Compound & Symmetry & Functional & Remark & Result \\
\hline
Ga4SbP3 & P-43m & r²SCAN+D4 & - & cell volume 175.6 Å³; number of formula units Z 1; volume per atom 21.95 Å³ \\
trigonal YbAg$_2$P$_2$ & P$\bar{3}$m1 & MACE-MPA-0 (machine-learned potential) & - & unit cell volume (5 atoms) 100.7 Å³ \\
LaYAl2O6 & I-42m & MACE-MPA-0 (machine-learned potential) & - & volume of the unit cell 215.8 Å³; number of atoms in the cell 20; volume per atom 10.79 Å³ \\
FeCu4Zn5 & P4/mmm & r2SCAN meta-GGA & - & cell volume (Z = 1) 124.8 Å³; volume per atom 12.48 Å³ \\
Ga3AlN3As & P3m1 & SevenNet-l3i5 (machine-learned potential) & doubtful: it relaxed to a cell whose proportions differ from the given one's by over 8% & unit cell volume 106.9 Å³; number of formula units Z 1; volume per atom 13.37 Å³ \\
orthorhombic TiCrMo & Imma & MS-B86bl & - & unit cell volume (Z = 4) 180.0 Å³; volume per atom 15.00 Å³ \\
monoclinic sodium tellurate dihydrate & C2/c & r²SCAN+rVV10 & - & unit cell volume (52 atoms) 522.6 Å³; volume per atom 10.05 Å³ \\
rhombohedral Ca$_4$Ag$_2$Ga & R$\bar{3}$m & r²SCAN+rVV10 & - & conventional cell volume (hexagonal axes) 577.5 Å³; number of formula units Z 3 \\
L12 Fe$_3$Pd & Pm$\bar{3}$m & SevenNet-l3i5 (machine-learned potential) & - & unit cell volume 52.14 Å³; number of formula units Z 1 \\
Cs2LiBi & P63/mmc & HSE06+D3 & - & cell volume (8 atoms) 322.6 Å³ \\
tetragonal potassium tetrafluoroaurate & P4/mmm & SevenNet-0 (machine-learned potential) & - & cell volume 123.2 Å³; number of atoms in the cell 6 \\
monoclinic hafnium germanate & P2$_1$/c & MACE-MPA-0+D3(BJ) (machine-learned potential) & - & unit cell volume 131.3 Å³; number of atoms in the cell 12; volume per atom 10.94 Å³ \\
orthorhombic W$_2$AlN$_3$ & Immm & PET-MAD-S 1.6 (machine-learned potential) & - & unit cell volume 113.7 Å³; number of formula units Z 2 \\
L10 CoPt & P4/mmm & DFT (PBEsol) & - & unit cell volume 25.83 Å³; number of atoms in the cell 2 \\
Au2SO4 & C222 & DFT (PBE) & - & unit-cell volume (Z = 2) 283.5 Å³ \\
monoclinic Na$_3$Cr$_2$PaTe$_6$ & C2/m & r²SCAN+rVV10 & - & unit cell volume 675.6 Å³; number of formula units Z 2 \\
Bi2Ge3O9 & P63/m & r²SCAN+D3 & - & unit cell volume (Z = 2) 413.0 Å³ \\
rhombohedral Na$_2$Nb$_2$O$_3$Te$_3$ & R3m & DFT (PBE) & - & unit-cell volume (hexagonal axes, Z = 3) 645.0 Å³ \\
trigonal BaLa & P$\bar{3}$m1 & PET-OMat-S (machine-learned potential) & - & cell volume 190.8 Å³; number of formula units Z 2 \\
triclinic nickel diphosphide & P$\bar{1}$ & r2SCAN meta-GGA & - & unit cell volume (6 atoms) 86.34 Å³ \\
tetragonal Ga$_2$NAs & P$\bar{4}$m2 & r2SCAN meta-GGA & - & cell volume V 130.4 Å³; number of formula units Z 2 \\
cubic TiAuZn$_2$ & Fm$\bar{3}$m & SCAN+rVV10 & - & unit-cell volume 233.9 Å³; number of atoms in the cell 16 \\
rhombohedral In$_2$NAs & R3m & DFT-LDA & - & cell volume V (hexagonal axes, Z = 3) 253.0 Å³ \\
tetragonal calcium hydride iodide & P4/nmm & r²SCAN+rVV10 & - & cell volume V (Z = 2) 140.9 Å³ \\
monoclinic RbHTe & P2$_1$/m & TM & - & unit cell volume (6 atoms) 196.6 Å³ \\
rhombohedral V$_3$Mo$_4$ & R$\bar{3}$ & DFT (PBEsol) & - & unit cell volume (hexagonal axes, Z = 6) 597.2 Å³; volume per atom 14.22 Å³ \\
triclinic NiCr$_2$SiO$_6$ & P$\bar{1}$ & r²SCAN+U & - & unit cell volume (20 atoms) 198.8 Å³ \\
hexagonal ordered Sn$_{0.5}$Ge$_{0.5}$ & P6$_3$/mmc & GFN1-xTB (tight binding) & doubtful: it relaxed to a cell whose proportions differ from the given one's by over 8% & cell volume V (4 atoms) 85.37 Å³; volume per atom 21.34 Å³ \\
beta-brass (CuZn) & Pm-3m & r2SCAN meta-GGA & - & unit cell volume (Z = 1) 25.08 Å³ \\
triclinic ordered Hf$_{0.25}$Zr$_{0.75}$Se$_2$ & P1 & MACE-MPA-0 (machine-learned potential) & - & unit cell volume (12 atoms) 280.4 Å³ \\
cubic MgCrRh$_2$ & Fm$\bar{3}$m & r2SCAN meta-GGA & - & unit cell volume (16 atoms) 224.8 Å³ \\
LuTeH & P-6m2 & PET-OMat-S (machine-learned potential) & - & cell volume V (Z = 1) 55.41 Å³; volume per atom 18.47 Å³ \\